First-principles data

IrRhNiFe (#25) by r2SCAN => partial DOS of Fe 3d states at EF per eV and Fe atom 0.33, partial DOS of Ni 3d states at EF per eV and Ni atom 0.73, partial DOS of Rh 4d states at EF per eV and Rh atom 0.69, partial DOS of Ir 5d states at EF per eV and Ir atom 0.62
TiTaSe4 (P2/m) by r²SCAN+rVV10 => DOS at EF with SOC 0.39 per eV per atom